Calculated properties

r2SCAN+rVV10 predicts that a Ca2N contact to ML α-In2Se3 (octahedral In down) (remark: the sheet didn't stay whole) has an unrelaxed work of separation W_sep of 2.56 J/m^2, an interlayer distance of 2.45 Å, a contact work function of 3.60 eV and a sheet-induced vacuum level shift of 1.64 eV.
r²SCAN gives Na3Ca2RuO6 (No. 12) an EFG tensor eigenvalue V_zz for Ca of 2.86 ×10²¹ V/m², an EFG asymmetry (Ca) of 0.19, a Ca NQCC (absolute value) of 2.82 MHz, a highest ν_NQR(Ca) of 0.601 MHz, an EFG tensor eigenvalue V_zz for Ru of -1.84 ×10²¹ V/m² and an EFG asymmetry (Ru) of 0.24.
r2SCAN+U+rVV10 predicts that a (20-1)-oriented monoclinic MnC2O4·2H2O surface (top layer MnC2O4, then 2 H and, on the other side, top layer 2 H, then O) has a mean surface excess energy per unit area of 0.35 J/m^2 and a mean direction-averaged surface stress (tensile positive) of 0.6 N/m.
r2SCAN+SOC predicts that CB electrons in K2NiF4-type Ca2GeO4 has a maximum PF/τ at 300 K of 2.8 ×10¹⁰ W/(m K² s), a maximum PF/τ at 600 K of 7.9 ×10¹⁰ W/(m K² s) and a maximum PF/τ at 900 K of 15 ×10¹⁰ W/(m K² s).